Compound & Symmetry & Case & Method & Result \\
\hline
potassium silver vanadium chloride K$_{2}$AgVCl$_{6}$ & C2/m & - & r2SCAN+U+rVV10 & volume per atom 26 A^3/atom \\
europium orthotantalate (EuTaO4) & P2/c & - & DFT (r2SCAN) & stiffness matrix element C$_{44}$ 68.1 GPa; stiffness matrix element C$_{55}$ 72.3 GPa; stiffness matrix element C$_{66}$ 69.3 GPa; stiffness matrix element C$_{15}$ 18.0 GPa; stiffness matrix element C$_{25}$ -9.5 GPa; stiffness matrix element C$_{35}$ 10.4 GPa \\
rubidium lithium hafnium sulfide RbLiHfS$_{3}$ & Cmcm & H interstitial & hybrid DFT (HSE06) & (-1/+1) thermodynamic transition level above the valence band edge 2.01 eV; (-1/+1) thermodynamic transition level below the conduction band edge 0.50 eV \\
RhNb$_{8}$Si$_{2}$Sb$_{4}$ & I-42m & - & DFT (r2SCAN) & DOS at the Fermi level (SOC included) 0.51 per eV per atom \\